According to r2SCAN meta-GGA, orthorhombic Co3Rh3Pt2 intermetallic [Pmmm] has a DOS at E_F with SOC of 0.91 per eV per atom and a cohesion energy calculated with SO coupling of 5.04 eV/atom.
At the r2SCAN meta-GGA level, tetragonal potassium neptunium fluoride K4NpF10 [I4/m] shows a DOS at E_F with SOC of 0.49 per eV per atom.
According to r2SCAN meta-GGA, ScMgAgSn [Pmmm] has a DOS at E_F with SOC of 0.41 per eV per atom.
At the r2SCAN meta-GGA level, Ca3HfTa3N8 [R-3m] shows a DOS at E_F with SOC of 0.15 per eV per atom and a cohesion energy calculated with SO coupling of 6.34 eV/atom.
At the r2SCAN meta-GGA level, hexagonal zirconium tin silicide Zr6Sn2Si [P-62m] shows a DOS at E_F with SOC of 0.38 per eV per atom.
According to r2SCAN+rVV10, Eu2CuTe4 [P-4m2] has a DOS at E_F with SOC of 0.80 per eV per atom.
At the r2SCAN+rVV10 level, Cs2Hg2SnI4 [I4/mmm] shows a DOS at E_F with SOC of 0.03 per eV per atom.
At the r2SCAN meta-GGA level, Heusler Co2MnSb [Fm-3m] shows a DOS at E_F with SOC of 0.20 per eV per atom.